cubic Mn1 Mo1 Ru1 Zn1 [F-43m] by PBEsol+DMFT -> Sommerfeld coefficient 31.616 mJ/(mol K²)
hexagonal Mn1 Sb2 Sc3 Zr3 [P-62m], at 3 GPa by PBEsol+DMFT -> Sommerfeld coefficient 36.198 mJ/(mol K²)